First-principles data

Compound; Space group; Functional; Remark; Result
CuYSrS3; Pnma; HSE06; -; magnetic moment 0.00 μB per formula unit
CaCu5-type Ni5La; P6/mmm; LDA; -; total magnetic moment per formula unit 1.02 μB
Al3AgO5; Cm; r2SCAN; -; total magnetic moment 0.00 μB per formula unit
WIn7Ni14Te14; P63/m; r²SCAN+rVV10; -; total magnetic moment per formula unit 0.00 μB
BiI3; P-31m; r²SCAN+rVV10; -; magnetic moment 0.00 μB/formula unit
ZrScTe2; P-3m1; r2SCAN; the magnetic order is undecided; total magnetic moment 0.00 μB per formula unit
CuLi4Ni7; Pm; HSE06; another spin order may be lower; magnetic moment 5.44 μB/formula unit
shandite In2Co3S2; -; r2SCAN; -; net moment 0.00 μB/formula unit
MnCo2Ga3; P4/mmm; HSE06; "doubtful: the cell isn't fully relaxed; other calculations of this phase find no net moment"; net moment 6.04 μB/formula unit
wurtzite-derived MoZn3N4; -; r2SCAN; -; magnetic moment per formula unit 0.00 μB
zinc-blende GeSi; -; HSE06+D3; -; magnetic moment 0.00 μB/formula unit
Co4Fe3Si; Im-3m; r2SCAN; -; total spin moment 15.61 μB/formula unit
V2AgF12; P-1; r²SCAN+rVV10; -; net magnetic moment 1.00 μB/formula unit
Ir2La5; C2/c; r2SCAN; -; total spin moment 0.36 μB per formula unit
Ag3Cl3F; Cmcm; r²SCAN+rVV10; -; total magnetic moment 0.35 μB per formula unit
Zn15LuGe16P32; I-4; r2SCAN; -; magnetic moment 0.00 μB/formula unit
KGdCuWO6; P21; r2SCAN; -; total magnetic moment 0.00 μB/formula unit
delafossite GaCuO2; -; r²SCAN+rVV10; -; total magnetic moment 0.00 μB/formula unit
Cr2CuBaO8; P-1; r2SCAN; -; magnetic moment 1.00 μB/formula unit
Pt5ScCa2B2; P4/mbm; r2SCAN; -; magnetic moment per formula unit 0.00 μB
HgVC4N4S4; I-4; r2SCAN; another spin order may be lower; magnetic moment per formula unit 1.02 μB
GdCaPTe; R3m; r2SCAN; another spin order may be lower; total spin moment per formula unit 7.0 μB
CrCsTe; P4/nmm; r²SCAN+rVV10; -; magnetic moment 0.00 μB/formula unit
Sc3TiO2N2; P4/mmm; r2SCAN; -; net magnetic moment 0.00 μB per formula unit